We ran r²SCAN on ZrNH (space group F-43m) (remark: or more) and found that its energy separation between the highest and second-highest valence bands at the VBM k-point is 3.00 eV and its closest approach in energy of the top valence band to the next lower band around the VBM is 3.00 eV.